First-principles data

orthorhombic MnFe₆Ge [Cmmm] | r²SCAN | rigidity modulus 65 GPa | modulus of elasticity 169 GPa
YAlO₃(100) deposited on cubic C(110), lattice match 2 | r2SCAN+rVV10 with HSE06 band edges | valence band offset (YAlO₃ relative to C) -1.90 eV | conduction band offset (YAlO₃ relative to C) 0.149 eV
tetragonal TiNbGe₂Sb₂ [P4mm] | r²SCAN | unsigned quadrupole coupling constant (QCC) of Nb 41.0 MHz | maximum niobium nuclear quadrupole resonance (NQR) frequency 6.83 MHz | EFG tensor eigenvalue V_zz for Ge -13.5 ×10²¹ V/m² | germanium electric field gradient (EFG) asymmetry parameter 0.08 | unsigned quadrupole coupling constant (QCC) of Ge 64.0 MHz | maximum germanium nuclear quadrupole resonance (NQR) frequency 10.7 MHz
MgHgCd2Se4 [I-42m] | G0W0 from r2SCAN (with r2SCAN's spin-orbit coupling added) | calculated minimum direct band gap (G0W0+SOC) 1.77 eV | calculated difference between the direct and fundamental band gaps (G0W0+SOC) 0.00 eV
monoclinic C₁₀H₂₂Cl₄N₂Pd [P2₁/c] | r2SCAN+rVV10 | C 2p electron count per atom (filled states) 3.0 | C 2p-band center vs. VBM (occupied states) -5.15 eV | Cl 3p electron count per atom (filled states) 5.5 | Cl 3p-band center vs. VBM (occupied states) -2.07 eV
orthorhombic Ca₆Mg₃AgAu₂ [Cmmm] | PET-OMAD-S (machine-learned potential) | E_form -0.35 eV/atom
trigonal LaYPt₂Ga₂ [P3̄m1], (101̄0)-oriented surface, terminated by a half-occupied layer of LaY, with PtGa beneath | r²SCAN | work function φ 2.70 eV
GaSe on SnSe2 | r2SCAN+rVV10 with HSE06 band edges (remark: this method failed a lab check: barrier for holes) | valence band offset (SnSe₂ relative to GaSe) -0.140 eV
orthorhombic La₂HfSe₅ [Pnma], T/K = 300 | r²SCAN | median heat-carrier MFP 16 nm | thermal-conductivity-weighted median phonon group velocity 1.9 km/s | thermal-conductivity-weighted median phonon lifetime 7.5 ps
tetragonal CsK₂AsO₄ [I4̄2m], (100)-oriented surface, d_slab = 15.9 Å | r2SCAN+D3(BJ) | VBM depth below vacuum 5.46 eV
tetragonal Rh₂Zn₃ [P4/m] | r²SCAN | partial DOS of Rh 4d states at E_F per eV and Rh atom 0.32 | partial DOS of Zn 3d states at E_F per eV and Zn atom 0.009
rhombohedral NdFe₁₂B₆ [R3̄m] | r²SCAN | partial DOS of Nd 5d states at E_F per eV and Nd atom 0.56 | partial DOS of Fe 3d states at E_F per eV and Fe atom 0.70 | partial DOS of B 2p states at E_F per eV and B atom 0.22
triclinic Bi₂Te₇Cl₈ [P1̄] | r2SCAN+rVV10 | Bi 6s electron count per atom (filled states) 2.0 | Bi 6s-band center vs. VBM (occupied states) -10.45 eV | Bi 6p electron count per atom (filled states) 1.8 | Te 5s electron count per atom (filled states) 1.9 | Te 5s-band center vs. VBM (occupied states) -11.22 eV | Te 5p electron count per atom (filled states) 3.8
trigonal B₂Al₂NP₃ [P3m1], +1% uniaxial strain parallel to [112̄0] | r²SCAN | a 3.318 Å | lattice constant c 11.32 Å | ρ 2.793 g/cm^3 | mean NN distance 1.948 Å | shortest B–neighbor distance in the first coordination shell 1.588 Å | distance from B to its farthest first-shell neighbor 2.029 Å
rhombohedral Ga₂TeS [R3m] | PET-OMat-S (machine-learned potential) | minimum optical phonon frequency ω_min at the Γ point (imaginary modes negative) 54.41 cm⁻¹
Dy2Ru2Sn [Immm], (112) surface | r²SCAN | molecular N₂ adsorption energy (DFT, r2SCAN) -0.92 eV
R-3m KNdTe2(10-14) on F-43m BP(110) | r2SCAN+rVV10 | ideal work of separation 0.755 J/m2 | shortest interfacial contact distance 2.39 Å | interface dipole (ID) -1.18 eV
orthorhombic MgCd₂Se₂S [Cmc2₁], hydrogen interstitial (Hᵢ), at the defect's most favorable μ limit | r2SCAN+rVV10 with HSE06 band edges | midgap formation energy 1.51 eV
rhombohedral ZrSn₃Te₈ [R3̄m] | r2SCAN+rVV10 | calculated band-gap energy 0.00 eV
monoclinic SrSn₅Te₆ [C2/m] | PBEsol | minimum optical phonon frequency ω_min at the Γ point (imaginary modes negative) 36.69 cm⁻¹
orthorhombic BaCu₄P₂ [Cmmm] | r²SCAN (remark: metallic, and in good metals electrons carry most of the heat) | B/G ratio 2.32 | v_l 4.39 km/s | transverse speed of sound 2.30 km/s | mean sound velocity v_m 2.57 km/s | Debye characteristic temperature 296 K | minimum lattice thermal conductivity 0.75 W/(m K)
orthorhombic AuScSnS₃ [Cmcm] | r²SCAN | average on-site IFC (Au) 105 N/m | average on-site IFC (Sc) 111 N/m | average on-site IFC (Sn) 72 N/m | average on-site IFC (S) 117 N/m
Sr2FeRhO6 [R-3] | r2SCAN+U (remark: may be too low, without LO-TO splitting) | maximum phonon frequency 739 cm⁻¹
trigonal Pd₃P₂S₈ [P3̄m1], T/K = 300 | r2SCAN+rVV10 | cutoff frequency for 50% of the phonon heat transport in 100 nm grains 41 cm⁻¹ | cutoff frequency for 90% of the phonon heat transport in 100 nm grains 220 cm⁻¹
Mg9V7O16 [C2/m] | r2SCAN+U | bulk modulus B_0 174 GPa
Al₂O₃ glass, iodine replacing oxygen (I(O)), arithmetic mean over sites | r²SCAN (remark: the same calculation in HSE06 failed its lab check; a learned potential made the glass) | trap level E_t − E_v (+1/0) 4.20 eV | trap level E_t − E_v (0/-1) 3.56 eV | trap level E_t − E_v (+1/-1) 3.88 eV
NbVW14 [Cmmm] | r²SCAN | partial DOS of Nb 4d states at E_F per eV and Nb atom 0.26 | partial DOS of V 3d states at E_F per eV and V atom 0.50 | partial DOS of W 5d states at E_F per eV and W atom 0.29
trigonal Li₂HfBr₆ [P3̄1m] | rVV10 | minimum optical phonon frequency ω_min at the Γ point (imaginary modes negative) 60.64 cm⁻¹
epsilon-Co₃N, -0.75% uniaxial strain parallel to [0001] | r²SCAN | total magnetic moment per atom 0.93 Bohr magnetons per atom
tetragonal Fe₈Ir [I4/mmm], recoil-free γ-ray resonance absorption by iridium-193 | r²SCAN | isomer shift at Ir nuclei with respect to a metallic Ir absorber 0.72 mm/s
NaBH4 [Pnma] | r²SCAN | one-dimensional r.m.s. amplitude of vibration of sodium atoms at 298 K 0.168 Å | one-dimensional r.m.s. amplitude of vibration of boron atoms at 298 K 0.145 Å | one-dimensional r.m.s. amplitude of vibration of hydrogen atoms at 298 K 0.224 Å
Y4CoSe2S [P2/m] | r²SCAN | fractional change in magnetic moment per fractional change in volume 1.05 | bulk modulus −V(∂P/∂V) 73.5 GPa